Computed values

r2SCAN predicts that monoclinic CuBSeS (010) (Cc) (terminated by Se over Cu) has an energy of the lowest unoccupied surface state below the CBM of 0.50 eV and an isotropic surface stress f (tensile positive) of 1.5 N/m.
r2SCAN gives tetragonal ordered AlAs₀.₅P₀.₅ (110) (I4̄2d) (terminated by Al₂AsP over Al₂AsP) an energy of the lowest unoccupied surface state below the CBM of 0.38 eV and an isotropic surface stress f (tensile positive) of 0.6 N/m.